Simulation summary

r2SCAN+rVV10 gives Fm-3m SrF2(110) on Cmcm Sr3Sn2O7(100) a separation work of 0.725 J/m2, a d_min (film–substrate) of 2.45 angstrom and an interfacial dipole of 0.0149 eV. r2SCAN+U predicts that GaCr(BO₃)₂ (#148) has a mean Ga on-site force constant of 257 N/m, a mean Cr on-site force constant of 368 N/m, a mean B on-site force constant of 623 N/m and a mean O on-site force constant of 369 N/m. r2SCAN predicts that K₃EuGe₃O₈(OH)₂ (#62) has an enthalpy of formation of -2.00 eV atom⁻¹. r2SCAN+rVV10 gives Bi₂Te₃ (0001) (R-3m) on top of BN (111)B (F-43m) a d_min (film–substrate) of 2.13 angstrom and an interfacial dipole of -1.03 eV. HSE06 predicts that ScAuAg2 (I4/mmm) has a computed electronic band gap of 0.00 eV. r2SCAN gives Sr₂Ir₃AgGe₄ (#115) an unscreened Drude plasma energy of 3.89 eV, a smallest principal value of unscreened ħω_p of 2.67 eV, a lowest plasmon energy of 14.97 eV, a localized surface plasmon resonance quality factor −ε1/ε2 at 633 nm of 0.78, a solar absorptivity of the opaque material of 36 % and a daylight transmission at 10 nm thickness of 38 %. r2SCAN+rVV10 predicts that CsBi (#14) has an electron density-of-states effective mass of 0.77 m0, a conduction band effective density of states Nc at room temperature of 1.7e+19 per cm³, an energy difference between the first and second conduction bands of 0.04 eV, a hole mass of 0.76 m0, a density of states effective mass of holes of 1.2 m0 and an effective density of states in the valence band at room temperature of 3.2e+19 per cm³. r2SCAN+rVV10 gives Cs₃NaHg₂Cl₈ (#164) a formation energy relative to the convex hull of 39 meV atom⁻¹, an E_coh per atom of 2.78 eV atom⁻¹, a mass density of 4.02 g/cc and an E_form (SOC) of -1.676 eV atom⁻¹. r2SCAN+rVV10 predicts that InGaP₂ (100) (P-4m2) [zincblende (110)] on top of Ga₂AsP (100) (P-4m2) [zincblende (110)] has a separation work of 2.00 J/m2, a closest approach of atoms across the junction of 2.34 angstrom and an interfacial dipole of 0.13 eV. r2SCAN predicts that TiVInC (#187) has an ε1 at 633 nm of 6.6 and an imaginary dielectric function ε2(633 nm) of 18. r2SCAN gives Hf₃Pd₄ (#148) a Vzz(Hf) of -6.14 ×10²¹ V/m², a η of the EFG at Hf of 0.17, a Hf quadrupolar coupling constant CQ (absolute value) of 500 MHz and a max. NQR freq. (Hf) of 107 MHz. HSE06 + SOC predicts that PbSnTe₂ (#123) has an intrinsic σ/τ at room temperature of 1.5 ×10¹⁸ per Ω m s, an intrinsic σ/τ at 600 K of 4.5 ×10¹⁸ per Ω m s and an intrinsic σ/τ at 900 K of 7.9 ×10¹⁸ per Ω m s. r2SCAN+rVV10 shifted to the HSE06 gap gives C₉H₁₁AlN₂ (#12) a photon energy at which the direct absorption coefficient reaches 1 μm⁻¹ of 3.95 eV, a computed absorption threshold measured from the band-gap energy of 0.11 eV, a photon energy at which the direct absorption coefficient reaches 10 μm⁻¹ of 4.02 eV, a direct absorption coefficient at 589 nm of 0.00 per μm and a η_max of an ideal 0.5 μm thick solar cell (direct transitions only) of 0.0 %. r2SCAN with HSE06 band edges gives a fluorine atom occupying a selenium lattice site in AgCuGeSe₃ (#9) (Wyck. 4a, frac. coords. 0.4 0.25 0.1, most defect-favoring growth limit) (remark: further charges may be stable) a formation energy ΔEf with the Fermi level at the center of the bandgap of 0.78 eV. PET-MAD-S 1.6 (machine-learned potential) predicts that TaTiGe₂Si₂ (#38) has a frequency of the lowest Γ-point optical mode (negative values denote imaginary frequencies) of 112.9 1/cm. r2SCAN+rVV10 with HSE06 band edges predicts that Si₃N₄ (0001) (P6₃/m) on top of NiBr₂ (0001) (R-3m) has a VBM of Si₃N₄ relative to NiBr₂ of 1.10 eV and a CBM of Si₃N₄ relative to NiBr₂ of 3.61 eV.